{"formula": "SiO₂(amorphous)/HfO₂(largely crystalline) with a layer of 50% Mg–50% Th mixed oxide", "xc": "r2SCAN with HSE06's opening", "remark": "a learned potential made the glass", "calculated slab band gap [eV]": 5.054}